Calculated properties

## MgIn4Ga in Pmmm
r²SCAN results
In 5s contribution to N(E_F) in states per eV per In atom: 0.11
In 5p contribution to N(E_F) in states per eV per In atom: 0.32
Ga 4s contribution to N(E_F) in states per eV per Ga atom: 0.12
Ga 4p contribution to N(E_F) in states per eV per Ga atom: 0.24

## Sn3C5 in No. 215
r²SCAN results
lowest optical phonon frequency at Γ (imaginary shown as negative): 150.0 cm-1

## Mg3RhIn in No. 63
r²SCAN results
Drude plasma energy ħΩ_p: 4.34 eV
root mean square (RMS) electron velocity on the Fermi surface: 6.66 ×10⁵ m/s
product of electrical resistivity ρ and carrier mean free path λ: 18.7 ×10⁻¹⁶ Ω m²
smallest intraband plasma frequency: 3.42 eV
highest plasma frequency ω_p in any direction: 5.52 eV
ρ_0λ along the best axis: 12.8 ×10⁻¹⁶ Ω m²

## Na2BaNiH8 in P-3m1
r²SCAN + spin-orbit coupling results
r2SCAN band gap with spin-orbit coupling: 1.00 eV